First-principles data

r2SCAN+rVV10 with HSE06 band edges predicts that a Sr2NI (0001)/LaNbO4 (22-1) junction has a VBO (Sr2NI − LaNbO4) of 1.24 eV and a CBO (Sr2NI − LaNbO4) of -1.22 eV. r2SCAN+rVV10 with HSE06 band edges predicts that Fm-3m KBr(100) on Fm-3m AgBr(100) has a VBO (KBr − AgBr) of -1.19 eV and a CBO (KBr − AgBr) of 2.38 eV. r2SCAN+rVV10 with HSE06 band edges gives a NaBr (100)/GaSb (100) junction, lattice match 2 a VBO (NaBr − GaSb) of -3.43 eV and a CBO (NaBr − GaSb) of 1.29 eV. r2SCAN+rVV10 with dielectric-dependent hybrid r2SCAN band edges predicts that a CuBr (110)/cubic CdS (110) junction (remark: not checked against measurements) has a VBO (CuBr − CdS) of 1.00 eV and a CBO (CuBr − CdS) of 1.07 eV. r2SCAN+rVV10 with dielectric-dependent hybrid r2SCAN band edges predicts that an AgInTe2 (110)/AgGaTe2 (110) junction (remark: not checked against measurements) has a VBO (AgInTe2 − AgGaTe2) of -0.01 eV and a CBO (AgInTe2 − AgGaTe2) of -0.24 eV. r2SCAN+rVV10 with HSE06 band edges predicts that an AlP (110)/tetragonal BaTiO3 (110) junction has a VBO (AlP − BaTiO3) of 2.85 eV and a CBO (AlP − BaTiO3) of 1.83 eV. r2SCAN+rVV10 with HSE06 band edges predicts that a MgMoN2 (10-10)/CuAlTe2 (103) junction has a VBO (MgMoN2 − CuAlTe2) of 0.36 eV and a CBO (MgMoN2 − CuAlTe2) of -0.47 eV. r2SCAN+rVV10 with HSE06 band edges predicts that a MgAl2O4 (110)/trigonal Si3N4 (10-10) junction has a VBO (MgAl2O4 − Si3N4) of -1.70 eV and a CBO (MgAl2O4 − Si3N4) of -0.574 eV.